{"formula": "tetragonal Ti-Ta-Rh-Ir compound TiTaRhIr", "sg": "No. 119", "xc": "r²SCAN", "3d-projected electron count per Ti site in the occupied bands": 2.8, "centroid of the occupied Ti 3d PDOS (E_F = 0) [eV]": -2.33, "5d-projected electron count per Ta site in the occupied bands": 3.9, "centroid of the occupied Ta 5d PDOS (E_F = 0) [eV]": -3.08, "4d-projected electron count per Rh site in the occupied bands": 8.3, "centroid of the occupied Rh 4d PDOS (E_F = 0) [eV]": -3.24}
{"formula": "AcCoIrO6", "sg": "P312", "xc": "r²SCAN+U", "5d-projected electron count per Ir site in the occupied bands": 6.1, "Ir 5d-band center vs. VBM (occupied states) [eV]": -4.91, "2p-projected electron count per O site in the occupied bands": 4.8, "O 2p-band center vs. VBM (occupied states) [eV]": -3.35}
{"formula": "tetragonal La-Zn-In compound La5ZnIn4", "sg": "No. 123", "xc": "r²SCAN", "5s-projected electron count per In site in the occupied bands": 1.2, "centroid of the occupied In 5s PDOS (E_F = 0) [eV]": -5.26, "5p-projected electron count per In site in the occupied bands": 2.0, "centroid of the occupied In 5p PDOS (E_F = 0) [eV]": -1.36}
{"formula": "rhombohedral KLi2ScCl6 (potassium lithium scandium chloride)", "sg": "No. 146", "xc": "r²SCAN", "3p-projected electron count per K site in the occupied bands": 6.0, "K 3p-band center vs. VBM (occupied states) [eV]": -10.92, "3d-projected electron count per Sc site in the occupied bands": 1.5, "3p-projected electron count per Cl site in the occupied bands": 5.6, "Cl 3p-band center vs. VBM (occupied states) [eV]": -1.14}